Simulation summary

Compound; Space group; Functional; Remark; Result
tetragonal ZnBeTe2; P-4m2, #115; r²SCAN + SOC; -; undoped conductivity over relaxation time (900 K) 5.3e-05 ×10¹⁸ per Ω m s
BiRhO3; Pnma; r²SCAN + SOC; The undoped crystal's own electrons and holes change the coefficient by 10 μV/K or more up to 10¹⁹ per cm³ at 600 K and up to 10²⁰ at 900 K, and the second set's often at heavier doping and lower temperature too. Those values, of which some even have their sign reversed, hang on the gap, and on giving electrons and holes the same relaxation time. r2SCAN usually makes a gap too narrow. HSE06 gives these bands a gap of 1.65 eV; "undoped conductivity over relaxation time (a, 300 K) 5.6e-05 ×10¹⁸ per Ω m s; undoped conductivity over relaxation time (a, 600 K) 0.055 ×10¹⁸ per Ω m s; undoped conductivity over relaxation time (a, 900 K) 0.67 ×10¹⁸ per Ω m s; undoped conductivity over relaxation time (b, 300 K) 4e-05 ×10¹⁸ per Ω m s; undoped conductivity over relaxation time (b, 600 K) 0.035 ×10¹⁸ per Ω m s; undoped conductivity over relaxation time (b, 900 K) 0.42 ×10¹⁸ per Ω m s"
Ca2MgBi2; Cmc21; r²SCAN + SOC; The undoped crystal's own electrons and holes change the coefficient by 10 μV/K or more up to 10¹⁸ per cm³ at 300 K, up to 10¹⁹ at 600 K and up to 10¹⁹ at 900 K, and the second set's often at heavier doping and lower temperature too. Those values, of which some even have their sign reversed, hang on the gap, and on giving electrons and holes the same relaxation time. r2SCAN usually makes a gap too narrow. HSE06 gives these bands a gap of 0.20 eV; "undoped conductivity over relaxation time (a, 300 K) 0.063 ×10¹⁸ per Ω m s; undoped conductivity over relaxation time (a, 600 K) 0.76 ×10¹⁸ per Ω m s; undoped conductivity over relaxation time (a, 900 K) 2.3 ×10¹⁸ per Ω m s; undoped conductivity over relaxation time (b, 300 K) 0.037 ×10¹⁸ per Ω m s; undoped conductivity over relaxation time (b, 600 K) 0.37 ×10¹⁸ per Ω m s; undoped conductivity over relaxation time (b, 900 K) 1.0 ×10¹⁸ per Ω m s"
orthorhombic HgZnTe2; Pmn2_1, #31; HSE06 + SOC; -; "undoped conductivity over relaxation time (a, 600 K) 0.0031 ×10¹⁸ per Ω m s; undoped conductivity over relaxation time (a, 900 K) 0.055 ×10¹⁸ per Ω m s; undoped conductivity over relaxation time (b, 600 K) 0.0028 ×10¹⁸ per Ω m s; undoped conductivity over relaxation time (b, 900 K) 0.050 ×10¹⁸ per Ω m s; undoped conductivity over relaxation time (c, 600 K) 0.0027 ×10¹⁸ per Ω m s; undoped conductivity over relaxation time (c, 900 K) 0.048 ×10¹⁸ per Ω m s"
monoclinic Ag2CdSnS4; Pc, #7; HSE06 + SOC; -; undoped conductivity over relaxation time (900 K) 0.00034 ×10¹⁸ per Ω m s
La2N2Se; C2/c; HSE06 + SOC; -; undoped conductivity over relaxation time (900 K) 0.0052 ×10¹⁸ per Ω m s
rhombohedral Sn3S4; R-3m, #166; r²SCAN + SOC; The undoped crystal's own electrons and holes change the coefficient by 10 μV/K or more up to 10²¹ per cm³ at 300 K, up to 10²¹ at 600 K and up to 10²¹ at 900 K, and the second set's often at heavier doping and lower temperature too. Those values hang on the overlap, and on giving electrons and holes the same relaxation time. r2SCAN can close a real gap. HSE06 gives these bands no gap; "undoped conductivity over relaxation time (300 K) 100 ×10¹⁸ per Ω m s; undoped conductivity over relaxation time (600 K) 110 ×10¹⁸ per Ω m s; undoped conductivity over relaxation time (900 K) 120 ×10¹⁸ per Ω m s"
orthorhombic NbIrGe; Pnma, #62; r²SCAN + SOC; The undoped crystal's own electrons and holes change the coefficient by 10 μV/K or more up to 10²¹ per cm³ at 300 K, up to 10²¹ at 600 K and up to 10²¹ at 900 K, and the second set's often at heavier doping and lower temperature too. Those values, of which some even have their sign reversed, hang on the overlap, and on giving electrons and holes the same relaxation time; "undoped conductivity over relaxation time (a, 300 K) 66 ×10¹⁸ per Ω m s; undoped conductivity over relaxation time (a, 600 K) 66 ×10¹⁸ per Ω m s; undoped conductivity over relaxation time (a, 900 K) 66 ×10¹⁸ per Ω m s; undoped conductivity over relaxation time (b, 300 K) 66 ×10¹⁸ per Ω m s; undoped conductivity over relaxation time (b, 600 K) 68 ×10¹⁸ per Ω m s; undoped conductivity over relaxation time (b, 900 K) 72 ×10¹⁸ per Ω m s"
tetragonal MgHg3Se4; I-42m, #121; HSE06 + SOC; -; "undoped conductivity over relaxation time (a, 600 K) 0.0051 ×10¹⁸ per Ω m s; undoped conductivity over relaxation time (a, 900 K) 0.085 ×10¹⁸ per Ω m s; undoped conductivity over relaxation time (c, 600 K) 0.0048 ×10¹⁸ per Ω m s; undoped conductivity over relaxation time (c, 900 K) 0.081 ×10¹⁸ per Ω m s"
monoclinic Ag2BiScSe4; P2/m, #10; HSE06 + SOC; -; "undoped conductivity over relaxation time (best conducting, 600 K) 0.0060 ×10¹⁸ per Ω m s; undoped conductivity over relaxation time (best conducting, 900 K) 0.14 ×10¹⁸ per Ω m s; undoped conductivity over relaxation time (second, 600 K) 0.0029 ×10¹⁸ per Ω m s; undoped conductivity over relaxation time (second, 900 K) 0.070 ×10¹⁸ per Ω m s; undoped conductivity over relaxation time (third, 600 K) 0.0022 ×10¹⁸ per Ω m s; undoped conductivity over relaxation time (third, 900 K) 0.055 ×10¹⁸ per Ω m s"
lautite (CuAsS); -; r²SCAN + SOC; The undoped crystal's own electrons and holes change the coefficient by 10 μV/K or more up to 10¹⁹ per cm³ at 300 K, up to 10²⁰ at 600 K and up to 10²⁰ at 900 K, and the second set's often at heavier doping and lower temperature too. Those values, of which some even have their sign reversed, hang on the overlap, and on giving electrons and holes the same relaxation time. r2SCAN can close a real gap. HSE06 gives these bands a gap of 0.57 eV; "undoped conductivity over relaxation time (300 K) 1.5 ×10¹⁸ per Ω m s; undoped conductivity over relaxation time (600 K) 4.4 ×10¹⁸ per Ω m s; undoped conductivity over relaxation time (900 K) 8.8 ×10¹⁸ per Ω m s"
tetragonal ZrCuSiAs; P4/nmm, #129; r²SCAN + SOC; The undoped crystal's own electrons and holes change the coefficient by 10 μV/K or more up to 10²¹ per cm³ at 300 K, up to 10²¹ at 600 K and up to 10²¹ at 900 K, and the second set's often at heavier doping and lower temperature too. Those values, of which some even have their sign reversed, hang on the overlap, and on giving electrons and holes the same relaxation time. r2SCAN can close a real gap. HSE06 gives these bands no gap; "undoped conductivity over relaxation time (300 K) 220 ×10¹⁸ per Ω m s; undoped conductivity over relaxation time (600 K) 220 ×10¹⁸ per Ω m s; undoped conductivity over relaxation time (900 K) 220 ×10¹⁸ per Ω m s"
monoclinic IrBiP; P2_1/c, #14; HSE06 + SOC; -; "undoped conductivity over relaxation time (best conducting, 300 K) 0.0010 ×10¹⁸ per Ω m s; undoped conductivity over relaxation time (best conducting, 600 K) 0.18 ×10¹⁸ per Ω m s; undoped conductivity over relaxation time (best conducting, 900 K) 1.2 ×10¹⁸ per Ω m s; undoped conductivity over relaxation time (second, 300 K) 0.00067 ×10¹⁸ per Ω m s; undoped conductivity over relaxation time (second, 600 K) 0.14 ×10¹⁸ per Ω m s; undoped conductivity over relaxation time (second, 900 K) 1.0 ×10¹⁸ per Ω m s"
chalcopyrite AgGaSe2; I-42d, #122; r²SCAN + SOC; The undoped crystal's own electrons and holes change the coefficient by 10 μV/K or more up to 10¹⁸ per cm³ at 900 K, and the second set's often at heavier doping and lower temperature too. Those values hang on the gap, and on giving electrons and holes the same relaxation time. r2SCAN usually makes a gap too narrow. HSE06 gives these bands a gap of 1.41 eV; "undoped conductivity over relaxation time (a, 600 K) 0.00094 ×10¹⁸ per Ω m s; undoped conductivity over relaxation time (a, 900 K) 0.030 ×10¹⁸ per Ω m s; undoped conductivity over relaxation time (c, 600 K) 0.0011 ×10¹⁸ per Ω m s; undoped conductivity over relaxation time (c, 900 K) 0.033 ×10¹⁸ per Ω m s"
monoclinic Ba2GaSnAs; P2_1/m, #11; HSE06 + SOC; -; "undoped conductivity over relaxation time (third, 300 K) 0.013 ×10¹⁸ per Ω m s; undoped conductivity over relaxation time (third, 600 K) 0.27 ×10¹⁸ per Ω m s; undoped conductivity over relaxation time (third, 900 K) 0.85 ×10¹⁸ per Ω m s"
Cd4BeTe5; I-4; r²SCAN + SOC; -; undoped conductivity over relaxation time (900 K) 0.00087 ×10¹⁸ per Ω m s
CdIn4Sb4Se; R3m; HSE06 + SOC; -; "undoped conductivity over relaxation time (300 K) 0.092 ×10¹⁸ per Ω m s; undoped conductivity over relaxation time (600 K) 0.47 ×10¹⁸ per Ω m s; undoped conductivity over relaxation time (900 K) 1.0 ×10¹⁸ per Ω m s"
orthorhombic Hg4Se3S; Pmn2_1, #31; r²SCAN + SOC; The undoped crystal's own electrons and holes change the coefficient by 10 μV/K or more up to 10¹⁹ per cm³ at 300 K, up to 10²⁰ at 600 K and up to 10²⁰ at 900 K, and the second set's often at heavier doping and lower temperature too. Those values, of which some even have their sign reversed, hang on the gap, and on giving electrons and holes the same relaxation time. r2SCAN usually makes a gap too narrow. HSE06 gives these bands a gap of 0.01 eV; "undoped conductivity over relaxation time (c, 300 K) 0.64 ×10¹⁸ per Ω m s; undoped conductivity over relaxation time (c, 600 K) 1.9 ×10¹⁸ per Ω m s; undoped conductivity over relaxation time (c, 900 K) 3.6 ×10¹⁸ per Ω m s"
spinel HgIn2S4; -; r²SCAN + SOC; The undoped crystal's own electrons and holes change the coefficient by 10 μV/K or more up to 10¹⁹ per cm³ at 900 K, and the second set's often at heavier doping and lower temperature too. Those values hang on the gap, and on giving electrons and holes the same relaxation time. r2SCAN usually makes a gap too narrow. HSE06 gives these bands a gap of 1.42 eV; "undoped conductivity over relaxation time (600 K) 0.0018 ×10¹⁸ per Ω m s; undoped conductivity over relaxation time (900 K) 0.060 ×10¹⁸ per Ω m s"
monoclinic BiAs3S6; P2_1/m, #11; HSE06 + SOC; -; "undoped conductivity over relaxation time (best conducting, 600 K) 0.00011 ×10¹⁸ per Ω m s; undoped conductivity over relaxation time (best conducting, 900 K) 0.010 ×10¹⁸ per Ω m s; undoped conductivity over relaxation time (second, 600 K) 3.2e-05 ×10¹⁸ per Ω m s; undoped conductivity over relaxation time (second, 900 K) 0.0025 ×10¹⁸ per Ω m s; undoped conductivity over relaxation time (third, 600 K) 1.3e-05 ×10¹⁸ per Ω m s; undoped conductivity over relaxation time (third, 900 K) 0.0011 ×10¹⁸ per Ω m s"
chalcopyrite LiGaTe2; -; r²SCAN + SOC; -; "undoped conductivity over relaxation time (a, 900 K) 9.3e-05 ×10¹⁸ per Ω m s; undoped conductivity over relaxation time (c, 900 K) 8.7e-05 ×10¹⁸ per Ω m s"
4H-Ge; P63/mmc; r²SCAN + SOC; The undoped crystal's own electrons and holes change the coefficient by 10 μV/K or more up to 10¹⁸ per cm³ at 300 K, up to 10¹⁹ at 600 K and up to 10²⁰ at 900 K, and the second set's often at heavier doping and lower temperature too. Those values, of which some even have their sign reversed, hang on the gap, and on giving electrons and holes the same relaxation time. r2SCAN usually makes a gap too narrow; "undoped conductivity over relaxation time (a, 300 K) 0.045 ×10¹⁸ per Ω m s; undoped conductivity over relaxation time (a, 600 K) 0.71 ×10¹⁸ per Ω m s; undoped conductivity over relaxation time (a, 900 K) 2.5 ×10¹⁸ per Ω m s; undoped conductivity over relaxation time (c, 600 K) 0.20 ×10¹⁸ per Ω m s; undoped conductivity over relaxation time (c, 900 K) 1.1 ×10¹⁸ per Ω m s"
orthorhombic Ag2HgSiO4; Fmm2, #42; HSE06 + SOC; -; "undoped conductivity over relaxation time (a, 600 K) 0.00015 ×10¹⁸ per Ω m s; undoped conductivity over relaxation time (a, 900 K) 0.010 ×10¹⁸ per Ω m s; undoped conductivity over relaxation time (b, 600 K) 0.00028 ×10¹⁸ per Ω m s; undoped conductivity over relaxation time (b, 900 K) 0.019 ×10¹⁸ per Ω m s; undoped conductivity over relaxation time (c, 600 K) 0.00015 ×10¹⁸ per Ω m s; undoped conductivity over relaxation time (c, 900 K) 0.0099 ×10¹⁸ per Ω m s"
monoclinic AgC2O2; P2_1/c, #14; r²SCAN + SOC; -; undoped conductivity over relaxation time (900 K) 0.00047 ×10¹⁸ per Ω m s
2H-MoSeS; P63mc; HSE06 + SOC; -; undoped conductivity over relaxation time (900 K) 0.0027 ×10¹⁸ per Ω m s
orthorhombic TiP2S6; Fdd2, #43; r²SCAN + SOC; -; "undoped conductivity over relaxation time (a, 900 K) 0.00040 ×10¹⁸ per Ω m s; undoped conductivity over relaxation time (b, 900 K) 0.00040 ×10¹⁸ per Ω m s; undoped conductivity over relaxation time (c, 900 K) 0.00068 ×10¹⁸ per Ω m s"